First-principles data

Formula	Symmetry	Theory	Remark	Net magnetic moment per formula unit [μB]
monoclinic Al3BePaC4	Cm, No. 8	r²SCAN	-	0.00
monoclinic UBa2Li3Se6	C2/m, No. 12	r²SCAN+rVV10	-	0.00
cubic AuMn3N	Pm-3m, No. 221	r²SCAN	not the ground state	11.01
tetragonal CaGeN	P4/nmm, No. 129	r²SCAN	-	0.00